DFT results

We ran GGA-PBEsol on Ag3AsO3 (R3c) and found that its cell volume (hexagonal axes) is 579.8 Å³ and its number of atoms in the cell is 42.